DFT results

Within BLYP, tetragonal CaGaC (P4/nmm) is found to have a volume of the unit cell of 113.3 Å³ and a number of atoms in the cell of 6. Within DFT (LDA), monoclinic MgZn₃Hg₂S₅Se (Cm) is found to have a volume of the unit cell (Z = 2) of 519.4 Å³. Within DFT (r2SCAN), Sr2MgAg7 (P-4m2) is found to have a volume of the unit cell (Z = 1) of 233.7 Å³ and a volume per atom of 23.37 Å³. Within r2SCAN+U, orthorhombic Gd₂W₃O₁₂ (Pbcn) is found to have a volume of the unit cell of 1486 Å³, a number of formula units Z of 4 and a volume per atom of 21.86 Å³. Within optB88-vdW, hexagonal Li₂Pt (P6₃/mmc) is found to have a volume of the unit cell of 82.41 Å³ and a number of formula units Z of 2. MnB4 (P21/c) was studied in BEEF-vdW, where its volume of the unit cell equals 145.0 Å³ and its number of atoms in the cell equals 20. tetragonal Cu₄BP (P4/mmm) was studied in mBEEF, where its volume of the unit cell equals 71.50 Å³ and its number of formula units Z equals 1. PtZnGa (P-62m) was studied in DFT (r2SCAN), where its volume of the unit cell (9 atoms) equals 137.8 Å³. tetragonal Na₃VO₄ (I-42m) was studied in DFT (r2SCAN), where its volume of the unit cell (Z = 2) equals 235.5 Å³. trigonal Mg₃Zn₃Se₅Te (P3m1) was studied in hybrid DFT (HSE06), where its volume of the unit cell (12 atoms) equals 309.1 Å³. triclinic CuMo₂O₆ (P-1) was studied in DFT (r2SCAN), where its volume of the unit cell (Z = 2) equals 254.3 Å³ and its volume per atom equals 14.13 Å³. Within r2SCAN+U, CaMnAl2O6 (P3112) is found to have a volume of the unit cell (30 atoms) of 342.0 Å³ and a volume per atom of 11.40 Å³. hexagonal BaAg₂Ge₃ (P6/mmm) was studied in DFT (r2SCAN), where its volume of the unit cell equals 134.1 Å³ and its number of atoms in the cell equals 6. Within DFT (r2SCAN), tetragonal Zr₈CoNiGa₂ (P422) is found to have a volume of the unit cell (12 atoms) of 233.1 Å³ and a volume per atom of 19.42 Å³. NiAs-type NbS (P63/mmc) was studied in DFT (r2SCAN), where its volume of the unit cell equals 62.44 Å³ and its number of atoms in the cell equals 4. Within r2SCAN+rVV10, orthorhombic TlYbCl₃ (Pnma) is found to have a volume of the unit cell of 565.4 Å³, a number of atoms in the cell of 20 and a volume per atom of 28.27 Å³. orthorhombic NaAgH₂S₂ (Pccm) was studied in PET-OMat-S (machine-learned potential), where its volume of the unit cell (12 atoms) equals 248.0 Å³ and its volume per atom equals 20.66 Å³. Within PET-OMat-S (machine-learned potential), orthorhombic GeSc₂Se₂Te₂ (Imm2) is found to have a volume of the unit cell of 376.2 Å³ and a number of formula units Z of 2. pyrite-type PdS₂ was studied in DFT (r2SCAN), where its volume of the unit cell (12 atoms) equals 208.0 Å³. orthorhombic Ca₃Zn₃Ga₂ (Cmcm) was studied in DFT (r2SCAN), where its volume of the unit cell (Z = 4) equals 707.5 Å³. Pb3Se2Te (P2/m) was studied in DFT (PBEsol), where its volume of the unit cell (Z = 2) equals 361.2 Å³. Within r2SCAN+rVV10, monoclinic AlWO₅ (Pc) is found to have a volume of the unit cell of 624.4 Å³ and a number of formula units Z of 8. orthorhombic CrWB₈ (Pmmm) was studied in hybrid DFT (HSE06), where its volume of the unit cell equals 78.95 Å³ and its number of formula units Z equals 1. Within r2SCAN+rVV10, monoclinic AgBi₂O₂(PO₄) (P2₁) is found to have a volume of the unit cell of 283.0 Å³ and a number of atoms in the cell of 20.